First-principles data

- MgZn4Al2 (I4/mmm): r²SCAN shear modulus 27.5 GPa, Young's modulus 73.8 GPa, Poisson ratio 0.34, density 5.04 g/cm³, hydrostatic bulk modulus 77.6 GPa, universal anisotropy index 0.57
- AlGaIn4N6 (P3, no. 143), +1.5% shear, axes [11-20] and [1-100]: r²SCAN mean distance to the nearest neighbour 2.006 Å, shortest distance from Al to its first shell of neighbours 1.873 Å, longest distance from Al to its first shell of neighbours 1.942 Å
- MgS4Te2Zn5 (Cm, no. 8): PBEsol (remark: doubtful) hole mass (harmonic mean over directions) 0.516 m_e
- Ag2Br4CuRb (Pmn21, no. 31): r2SCAN+rVV10 field gradient Vzz (Cu) -1.23 ×10²¹ V/m², field gradient's asymmetry (Cu) 0.28, quadrupole coupling size (Cu) 6.55 MHz, highest NQR line (Cu) 3.32 MHz
- Y2Si(PO4)2(P2O7) (P21212): r²SCAN electron Frohlich coupling 2.62, electron polaron binding 187 meV, electron polaron mass 0.95 m_e, hole Frohlich coupling 8.01, mean longitudinal polar phonon 69 meV
- Ce3HgK3Se8 (C2/m, no. 12): r2SCAN+rVV10 magnetisation 0.025 T, spin polarisation at Fermi level 100 %
- barium titanate (C2221, no. 20), C_O, Wyckoff position 8c at (0.0, 0.16, 0.92), growth conditions giving the defect its lowest formation energy: r2SCAN with HSE06 band edges formation energy with Fermi level at valence band top (charge -1) 6.46 eV, formation energy with Fermi level at valence band top (charge -2) 8.88 eV
- Mo2NiP3 (C2/m, no. 12): r²SCAN (remark: metallic, and in good metals electrons carry most of the heat) bulk over shear modulus 1.88, longitudinal sound speed 7.08 km/s, transverse sound speed 3.95 km/s, mean sound speed 4.40 km/s, Debye temperature 543 K, minimum lattice thermal conductivity 1.4 W/(m K)
- Ag2Ga2Sn (P4/mbm): r²SCAN absorption of a small sphere in water (400 to 700 nm) 6.3 μm²/μm³, absorption of a small sphere in water (700 to 1350 nm) 1.2 μm²/μm³
- Mg3Nb2O8 (Cmce, no. 64): r²SCAN hole mass (along b) 3.0 m_e, hole mass (along a) 7.1 m_e, hole mass (along c) 9.9 m_e
- amorphous Al54Hf46 oxynitride with 31% N: r2SCAN+rVV10 (remark: a learned potential made the glass; this method failed its lab check; its conductivities tend to be low) Allen-Feldman thermal conductivity at 300 K 0.827 W/(m K), thermal diffusivity at 300 K 0.342 mm²/s
- BMg2Pt6 (Fm-3m, no. 225): PBEsol lowest optical phonon at the zone centre (negative if imaginary) 54.84 cm⁻¹, electron-phonon coupling constant λ 0.220, electrons' mean free path at 300 K 8.398 nm